DFT results

| formula | symmetry | functional | result |
|---|---|---|---|
| KBa2P5 | Cmc21 | r2SCAN+rVV10 shifted to the HSE06 gap | calculated offset of the absorption onset above the band gap 0.45 eV; direct-transition absorption onset at α = 10 × 10⁴ cm⁻¹ 1.84 eV; direct optical absorption coefficient α at λ = 589 nm 9.8 per μm; maximum theoretical PV efficiency for a 0.5-micrometer-thick absorber (direct absorption only) 19.8 % |
| orthorhombic Ag8SiS6 | Pna2_1 | r2SCAN shifted to the HSE06 gap | calculated offset of the absorption onset above the band gap 0.16 eV; direct-transition absorption onset at α = 10 × 10⁴ cm⁻¹ 2.87 eV; direct optical absorption coefficient α at λ = 589 nm 3.9 per μm; maximum theoretical PV efficiency for a 0.5-micrometer-thick absorber (direct absorption only) 24.1 % |
| orthorhombic ZrHI3 | Ima2 | r2SCAN+rVV10 shifted to the HSE06 gap | calculated offset of the absorption onset above the band gap 0.09 eV; direct-transition absorption onset at α = 10 × 10⁴ cm⁻¹ 2.98 eV; direct optical absorption coefficient α at λ = 589 nm 0.00 per μm; maximum theoretical PV efficiency for a 0.5-micrometer-thick absorber (direct absorption only) 6.6 % |
| CoGeOSe | Pca21 | r2SCAN shifted to the HSE06 gap | calculated offset of the absorption onset above the band gap 0.17 eV; direct-transition absorption onset at α = 10 × 10⁴ cm⁻¹ 2.54 eV; direct optical absorption coefficient α at λ = 589 nm 0.61 per μm; maximum theoretical PV efficiency for a 0.5-micrometer-thick absorber (direct absorption only) 18.7 % |
| CsTiI3 | C2/c | r2SCAN+U+rVV10 shifted to the HSE06 gap | calculated offset of the absorption onset above the band gap 0.19 eV; direct-transition absorption onset at α = 10 × 10⁴ cm⁻¹ 4.02 eV; direct optical absorption coefficient α at λ = 589 nm 0.00 per μm; maximum theoretical PV efficiency for a 0.5-micrometer-thick absorber (direct absorption only) 4.0 % |
| rhombohedral GaPBr | R-3m | r2SCAN+rVV10 shifted to the HSE06 gap | calculated offset of the absorption onset above the band gap 1.10 eV; direct-transition absorption onset at α = 10 × 10⁴ cm⁻¹ 3.37 eV; direct optical absorption coefficient α at λ = 589 nm 0.16 per μm; maximum theoretical PV efficiency for a 0.5-micrometer-thick absorber (direct absorption only) 8.7 % |
| tetragonal K2NaO(NO2) | I4cm | r2SCAN shifted to the HSE06 gap | calculated offset of the absorption onset above the band gap 0.04 eV; direct-transition absorption onset at α = 10 × 10⁴ cm⁻¹ 1.89 eV; direct optical absorption coefficient α at λ = 589 nm 13 per μm; maximum theoretical PV efficiency for a 0.5-micrometer-thick absorber (direct absorption only) 20.9 % |
| monoclinic BiAuO2 | C2/m | r2SCAN shifted to the HSE06 gap+SOC | calculated offset of the absorption onset above the band gap 0.69 eV; direct-transition absorption onset at α = 10 × 10⁴ cm⁻¹ 3.12 eV; direct optical absorption coefficient α at λ = 589 nm 0.00 per μm; maximum theoretical PV efficiency for a 0.5-micrometer-thick absorber (direct absorption only) 10.4 % |
| rhombohedral Sr3EuRhO6 | R-3c | r2SCAN shifted to the HSE06 gap | calculated offset of the absorption onset above the band gap 0.01 eV; direct-transition absorption onset at α = 10 × 10⁴ cm⁻¹ 2.77 eV; direct optical absorption coefficient α at λ = 589 nm 0.00 per μm; maximum theoretical PV efficiency for a 0.5-micrometer-thick absorber (direct absorption only) 13.5 % |
| orthorhombic Cr2Se2ICl | Pmm2 | r2SCAN+rVV10 shifted to the HSE06 gap | calculated offset of the absorption onset above the band gap 0.07 eV; direct-transition absorption onset at α = 10 × 10⁴ cm⁻¹ 1.22 eV |
| AgBiSeS | P63mc | r2SCAN shifted to the HSE06 gap+SOC | calculated offset of the absorption onset above the band gap 0.20 eV; direct-transition absorption onset at α = 10 × 10⁴ cm⁻¹ 1.43 eV; direct optical absorption coefficient α at λ = 589 nm 34 per μm; maximum theoretical PV efficiency for a 0.5-micrometer-thick absorber (direct absorption only) 24.5 % |
| monoclinic PtGeAs | P2_1/c | r2SCAN shifted to the HSE06 gap | calculated offset of the absorption onset above the band gap 0.42 eV; direct-transition absorption onset at α = 10 × 10⁴ cm⁻¹ 0.88 eV; direct optical absorption coefficient α at λ = 589 nm 45 per μm; maximum theoretical PV efficiency for a 0.5-micrometer-thick absorber (direct absorption only) 1.3 % |
| triclinic RbCu2P2S6 | P-1 | r2SCAN+rVV10 shifted to the HSE06 gap | calculated offset of the absorption onset above the band gap 0.08 eV; direct-transition absorption onset at α = 10 × 10⁴ cm⁻¹ 0.63 eV; direct optical absorption coefficient α at λ = 589 nm 1.5 per μm; maximum theoretical PV efficiency for a 0.5-micrometer-thick absorber (direct absorption only) 14.5 % |
| BiPaSe4 | P2/m | r2SCAN+rVV10 shifted to the HSE06 gap | calculated offset of the absorption onset above the band gap 0.37 eV; direct-transition absorption onset at α = 10 × 10⁴ cm⁻¹ 2.56 eV; direct optical absorption coefficient α at λ = 589 nm 0.00 per μm; maximum theoretical PV efficiency for a 0.5-micrometer-thick absorber (direct absorption only) 12.6 % |
| orthorhombic RbLiUS3 | Cmcm | r2SCAN+rVV10 shifted to the HSE06 gap | calculated offset of the absorption onset above the band gap 0.13 eV; direct-transition absorption onset at α = 10 × 10⁴ cm⁻¹ 3.00 eV; direct optical absorption coefficient α at λ = 589 nm 0.00 per μm; maximum theoretical PV efficiency for a 0.5-micrometer-thick absorber (direct absorption only) 6.7 % |
| orthorhombic Ba2GaAsTe5 | Cmc2_1 | r2SCAN+rVV10 shifted to the HSE06 gap | calculated offset of the absorption onset above the band gap 0.27 eV; direct-transition absorption onset at α = 10 × 10⁴ cm⁻¹ 2.15 eV; direct optical absorption coefficient α at λ = 589 nm 9.3 per μm; maximum theoretical PV efficiency for a 0.5-micrometer-thick absorber (direct absorption only) 24.6 % |
| trigonal NiNpMoO6 | P-31c | r2SCAN+U shifted to the HSE06 gap | calculated offset of the absorption onset above the band gap 0.30 eV; direct-transition absorption onset at α = 10 × 10⁴ cm⁻¹ 1.87 eV; direct optical absorption coefficient α at λ = 589 nm 8.7 per μm; maximum theoretical PV efficiency for a 0.5-micrometer-thick absorber (direct absorption only) 21.8 % |
| orthorhombic SrGdAuTe3 | Cmcm | r2SCAN+rVV10 shifted to the HSE06 gap | calculated offset of the absorption onset above the band gap 0.32 eV; direct-transition absorption onset at α = 10 × 10⁴ cm⁻¹ 2.40 eV; direct optical absorption coefficient α at λ = 589 nm 5.3 per μm; maximum theoretical PV efficiency for a 0.5-micrometer-thick absorber (direct absorption only) 22.6 % |
| tetragonal K2MgCdSb2 | P-4m2 | r2SCAN+rVV10 shifted to the HSE06 gap | calculated offset of the absorption onset above the band gap 0.16 eV; direct-transition absorption onset at α = 10 × 10⁴ cm⁻¹ 2.54 eV; direct optical absorption coefficient α at λ = 589 nm 4.3 per μm; maximum theoretical PV efficiency for a 0.5-micrometer-thick absorber (direct absorption only) 25.8 % |
| monoclinic Ag2HgSiTeSe3 | Cm | r2SCAN+rVV10 shifted to the HSE06 gap | calculated offset of the absorption onset above the band gap 0.17 eV; direct-transition absorption onset at α = 10 × 10⁴ cm⁻¹ 2.15 eV; direct optical absorption coefficient α at λ = 589 nm 9.5 per μm; maximum theoretical PV efficiency for a 0.5-micrometer-thick absorber (direct absorption only) 22.7 % |
| rhombohedral PaSbH2 | R-3m | r2SCAN shifted to the HSE06 gap+SOC | calculated offset of the absorption onset above the band gap 0.12 eV; direct-transition absorption onset at α = 10 × 10⁴ cm⁻¹ 0.67 eV; direct optical absorption coefficient α at λ = 589 nm 63 per μm; maximum theoretical PV efficiency for a 0.5-micrometer-thick absorber (direct absorption only) 3.9 % |
| TlGdS2 | P63/mmc | r2SCAN+rVV10 shifted to the HSE06 gap | calculated offset of the absorption onset above the band gap 1.02 eV; direct-transition absorption onset at α = 10 × 10⁴ cm⁻¹ 3.52 eV; direct optical absorption coefficient α at λ = 589 nm 0.00 per μm; maximum theoretical PV efficiency for a 0.5-micrometer-thick absorber (direct absorption only) 2.5 % |
| tetragonal K2CoNpO6 | I4/mmm | r2SCAN+U shifted to the HSE06 gap | calculated offset of the absorption onset above the band gap 0.62 eV; direct-transition absorption onset at α = 10 × 10⁴ cm⁻¹ 2.89 eV; direct optical absorption coefficient α at λ = 589 nm 0.00 per μm; maximum theoretical PV efficiency for a 0.5-micrometer-thick absorber (direct absorption only) 5.5 % |
| monoclinic Rb2CoPt2S4 | C2/m | r2SCAN+rVV10 shifted to the HSE06 gap | calculated offset of the absorption onset above the band gap 0.27 eV; direct-transition absorption onset at α = 10 × 10⁴ cm⁻¹ 2.37 eV; direct optical absorption coefficient α at λ = 589 nm 0.00 per μm; maximum theoretical PV efficiency for a 0.5-micrometer-thick absorber (direct absorption only) 14.6 % |
| orthorhombic MgZrN2 | Pnma | r2SCAN shifted to the HSE06 gap | calculated offset of the absorption onset above the band gap 0.53 eV; direct-transition absorption onset at α = 10 × 10⁴ cm⁻¹ 3.54 eV; direct optical absorption coefficient α at λ = 589 nm 0.00 per μm; maximum theoretical PV efficiency for a 0.5-micrometer-thick absorber (direct absorption only) 5.7 % |
| rhombohedral Cs4NiAs2 | R-3m | r2SCAN+rVV10 shifted to the HSE06 gap | calculated offset of the absorption onset above the band gap 0.12 eV; direct-transition absorption onset at α = 10 × 10⁴ cm⁻¹ 1.99 eV; maximum theoretical PV efficiency for a 0.5-micrometer-thick absorber (direct absorption only) 24.7 % |
| monoclinic GaHPo | Cm | r2SCAN shifted to the HSE06 gap+SOC | calculated offset of the absorption onset above the band gap 0.22 eV; direct optical absorption coefficient α at λ = 589 nm 6.2 per μm; maximum theoretical PV efficiency for a 0.5-micrometer-thick absorber (direct absorption only) 22.3 % |
| stannite Cu2MnSnS4 | - | r2SCAN shifted to the HSE06 gap | calculated offset of the absorption onset above the band gap 0.03 eV; direct-transition absorption onset at α = 10 × 10⁴ cm⁻¹ 2.31 eV; direct optical absorption coefficient α at λ = 589 nm 8.2 per μm; maximum theoretical PV efficiency for a 0.5-micrometer-thick absorber (direct absorption only) 32.5 % |
| orthorhombic Rb4AgBr3 | Cmmm | r2SCAN+rVV10 shifted to the HSE06 gap | calculated offset of the absorption onset above the band gap 0.00 eV; direct-transition absorption onset at α = 10 × 10⁴ cm⁻¹ 2.64 eV; direct optical absorption coefficient α at λ = 589 nm 0.00 per μm; maximum theoretical PV efficiency for a 0.5-micrometer-thick absorber (direct absorption only) 12.0 % |
| monoclinic LuRhF7 | P2_1 | r2SCAN shifted to the HSE06 gap | calculated offset of the absorption onset above the band gap 0.05 eV; direct-transition absorption onset at α = 10 × 10⁴ cm⁻¹ 2.34 eV; direct optical absorption coefficient α at λ = 589 nm 0.00 per μm; maximum theoretical PV efficiency for a 0.5-micrometer-thick absorber (direct absorption only) 8.7 % |
| tetragonal MnFeTe2 | P-4m2 | r2SCAN+rVV10 shifted to the HSE06 gap | calculated offset of the absorption onset above the band gap 0.42 eV; direct-transition absorption onset at α = 10 × 10⁴ cm⁻¹ 2.04 eV |
| Rb2YbI4 | I4/mmm | r2SCAN shifted to the HSE06 gap+SOC | calculated offset of the absorption onset above the band gap 0.00 eV; direct-transition absorption onset at α = 10 × 10⁴ cm⁻¹ 6.78 eV; direct optical absorption coefficient α at λ = 589 nm 0.00 per μm; maximum theoretical PV efficiency for a 0.5-micrometer-thick absorber (direct absorption only) 10.5 % |